According to PET-OMat-S (machine-learned potential), orthorhombic HfPdCo5Ge4 in Amm2, #38 has a volume of the unit cell of 298.2 Å³ and a number of atoms in the cell of 22.
According to r2SCAN, tetragonal Ba3SiTeSe4 in I4/mcm, #140 has a cell volume of 1162 Å³ and a number of atoms in the cell of 36.